{"compound": "monoclinic Sc₃MgN", "space_group": "P2₁/m", "method": "r2SCAN", "stiffness matrix element C44 [GPa]": 27.3, "stiffness matrix element C55 [GPa]": 23.5, "stiffness matrix element C66 [GPa]": 68.8, "stiffness matrix element C15 [GPa]": 15.0, "stiffness matrix element C25 [GPa]": -14.8, "stiffness matrix element C35 [GPa]": 3.5}
{"compound": "monoclinic Na₃Mn₂Cl₈", "space_group": "C2/m", "method": "r2SCAN+U+rVV10", "Mn 3d projected DOS at the Fermi level (states/eV per Mn atom)": 1.16, "Cl 3p projected DOS at the Fermi level (states/eV per Cl atom)": 0.55}
{"compound": "tetragonal TiTaNb₂", "space_group": "P4/mmm", "method": "r2SCAN", "remark": "metallic, and in good metals electrons carry most of the heat", "Pugh's ductility index (B/G)": 4.76, "longitudinal speed of sound [km s⁻¹]": 4.41, "transverse sound velocity [km s⁻¹]": 1.79, "average speed of sound [km s⁻¹]": 2.02, "Debye temperature (ΘD) [K]": 231, "theoretical minimum κL [W/(m K)]": 0.65}
{"compound": "monoclinic Ca₂NbWO₆", "space_group": "P2₁/c", "method": "r2SCAN+U", "me* along b [mₑ]": 0.62, "effective electron mass in the a direction [mₑ]": 0.99, "electron effective mass perpendicular to the ab plane [mₑ]": 26}
{"compound": "cubic Zr₃Sn", "space_group": "Pm3̄m", "method": "linear response in r2SCAN", "electron-phonon coupling strength": 1.03}
{"compound": "orthorhombic RhBe₂B", "space_group": "Pnma", "method": "r2SCAN", "average volume per atom [Å3/atom]": 9}
{"compound": "SrGe(BO3)2", "space_group": "R-3", "method": "the RPA on formation and cohesion (on r2SCAN's orbitals)", "cohesive energy E_coh from ACFDT-RPA [eV atom⁻¹]": 5.77, "formation energy in the random phase approximation [eV atom⁻¹]": -2.635}
{"compound": "triclinic La₄Zr₃O₁₂", "space_group": "P1", "system": "Mg substituting for La, Wyckoff position 1a (0.56, 0.09, 0.26)", "method": "HSE06", "double donor level (2+/1+) above Ev [eV]": 0.96, "double donor level (2+/1+) below Ec [eV]": 4.51, "transition level (1+/1−) above Ev [eV]": 1.08, "transition level (1+/1−) below Ec [eV]": 4.39}
{"compound": "Ca4Zn", "space_group": "I4/mmm", "method": "vdW-DF3-opt1", "average volume per atom [Å3/atom]": 33}
{"compound": "K2NiF4-type Ba₂ZrO₄", "system": "applied [001]–[100] shear of +4.5%", "method": "LDA", "remark": "doubtful", "directionally averaged hole effective mass (harmonic mean) [mₑ]": 1.490}
{"compound": "Tl3CuTeSe", "space_group": "I213", "method": "HSE06+D3", "net spin moment [μ_B/atom]": 0.0}
{"compound": "monoclinic Zr₃Se₄Te₂", "space_group": "C2/m", "method": "r2SCAN+D3(BJ)", "mean interlayer distance [Å]": 6.453}